First-principles data

Task: estimate the r2SCAN, at 300 K with vibrations result for D022 Al₃Nb [No. 139].
Answer: vibrationally corrected r²SCAN volume at 300 K 15.92 Å³/atom

Task: estimate the r2SCAN+rVV10, at 300 K with vibrations result for monoclinic AlCuTeSe [No. 9].
Answer: vibrationally corrected r²SCAN volume at 300 K 24.29 Å³/atom

Q: What does r2SCAN, at 300 K with vibrations give for orthorhombic Al₂MnPu [No. 63]?
A: The vibrationally corrected r²SCAN volume at 300 K is 18.25 Å³/atom.